First-principles data

KNbWO6 (F-43m), temperature: 600; self-consistent phonons (a learned potential corrected by r2SCAN+U, on DFT's structure as the potential relaxed it when warm); vibrational free energy at 600 K by SCPH in a potential corrected to r2SCAN+U: -55.8 meV per atom; vibrational entropy at 600 K by SCPH in a potential corrected to r2SCAN+U: 307.8 J/(mol K); anharmonicity σ, without zero-point motion, at 600 K by SCPH in a potential corrected to r2SCAN+U: 0.58
K2TiW3O12 (Pn-3m), temperature: 600; self-consistent phonons (a learned potential corrected by r2SCAN+U, on DFT's structure as the potential relaxed it when warm); vibrational free energy at 600 K by SCPH in a potential corrected to r2SCAN+U: -46.1 meV per atom; vibrational entropy at 600 K by SCPH in a potential corrected to r2SCAN+U: 605 J/(mol K); anharmonicity σ, without zero-point motion, at 600 K by SCPH in a potential corrected to r2SCAN+U: 0.55